Simulation summary

ZrMgTeO₆ in No. 149, ε_biax = +1% in the (11-20) plane / HSE / lattice constant a: 5.288 Å / lattice constant c: 4.578 Å / density: 5.123 g/cm³ / mean distance to the nearest neighbour: 1.973 Å / shortest distance from Mg to its first shell of neighbours: 2.198 Å / longest distance from Mg to its first shell of neighbours: 2.264 Å